DFT results

Within DFT-r2SCAN, La4YAu5 (#123) is found to have a ratio of absorption cross-section to particle volume for a small sphere suspended in water at wavelengths of 400 to 700 nm of 33 μm²/μm³ and a ratio of absorption cross-section to particle volume for a small sphere suspended in water at wavelengths of 700 to 1350 nm of 6.9 μm²/μm³.